Simulation summary

compound	symmetry	functional	remark	result
Na6Cu3Ti2GeO12	#12	r2SCANh	-	cell volume (48 atoms) 499.2 Å³; volume per atom 10.40 Å³
Mg4OTe3	#160	PBEsol	-	unit cell volume (hexagonal axes, Z = 3) 660.4 Å³
AlTiTaO6	#102	r²SCAN	-	unit-cell volume (Z = 2) 185.6 Å³; volume per atom 10.31 Å³
Ba3YMo2O9	#8	r2SCAN+U	-	unit cell volume 433.8 Å³; number of formula units Z 2
InAlN2	#31	r²SCAN	-	unit-cell volume 102.0 Å³; number of formula units Z 2
CuZrSe2	#164	r2SCAN+D3(BJ)	-	volume of the unit cell (4 atoms) 75.23 Å³; volume per atom 18.81 Å³
LuRuSn	#129	PBEsol	-	volume of the unit cell 127.5 Å³; number of formula units Z 2; volume per atom 21.25 Å³
Ba4Zn2Sb3P	#8	HSE06	-	unit cell volume 685.3 Å³; number of atoms in the cell 20
BaLuSnSe	#63	r²SCAN	-	unit cell volume (Z = 4) 489.0 Å³
monoclinic SF6	-	r2SCAN+rVV10	-	unit cell volume (Z = 6) 496.4 Å³
TiV2Mn	Fm-3m	LAK	doubtful: a missing or small moment may come from starting with too little spin, or none	conventional cell volume (16 atoms) 218.6 Å³
Na2Zn(OH)4	#14	r²SCAN	-	conventional cell volume (44 atoms) 418.4 Å³
wurtzstannite Cu2CdGeS4	-	optB88-vdW	-	volume of the unit cell 325.6 Å³; number of formula units Z 2
Mg2CdWTe6	Pmmn	PET-OMAD-S (machine-learned potential)	-	cell volume (Z = 2) 634.7 Å³; volume per atom 31.74 Å³
Zr2In	#139	HSE06	-	volume of the unit cell 135.5 Å³; number of atoms in the cell 6
TaW2CN2	#8	BEEF-vdW	-	cell volume (Z = 2) 127.6 Å³
Bi2Te3	#8	r2SCAN+D3(BJ)	-	volume of the unit cell (Z = 2) 353.8 Å³; volume per atom 35.38 Å³
K2Mg2SbBi	#51	MACE-MPA-0 (machine-learned potential)	-	cell volume V (Z = 2) 404.2 Å³
YTh	P4/mmm	r²SCAN	-	conventional cell volume (2 atoms) 65.02 Å³
Sc2Co3Si	#194	PBEsol	-	unit-cell volume 157.0 Å³; number of atoms in the cell 12
ordered In0.4Al0.6N	#160	PBEsol	-	volume of the unit cell (hexagonal axes, 30 atoms) 371.7 Å³
Ru6Ga5P	#71	PET-OMat-S (machine-learned potential)	-	unit-cell volume (Z = 2) 327.5 Å³
Ni2InAlO5	#12	r2SCAN+U	-	unit cell volume 1496 Å³; number of formula units Z 16
Li5Ni3Sn2O10	#1	HSE06	-	volume of the conventional unit cell 187.6 Å³; number of atoms in the cell 20